Computed values

With r²SCAN with spin–orbit coupling, we obtain for Zn4O3S (I-42m) a undoped Seebeck coefficient (900 K) of -543 μV/K.
With r2SCAN, we obtain for Pd3P2S8 (P-3m1) a band edge's slope at 300 K (conduction edge at a fixed lattice) of -0.25 meV/K, a band edge's zero point shift (conduction edge at a fixed lattice) of -50 meV and a band edge's shift at 300 K (conduction edge at a fixed lattice) of -99 meV.
Calculations on Nb3Sr4O10 (I4/mmm) with r²SCAN+rVV10 yield a density of 5.65 g/cm³, an energy above competing phases of 8 meV/atom, a cohesive energy of 6.47 eV/atom and a states at Fermi level of 0.24 per eV per atom.
Calculations on Nb2ZrN2 (R-3m) with r²SCAN, from the Fermi surface yield a mean plasma frequency of 5.32 eV.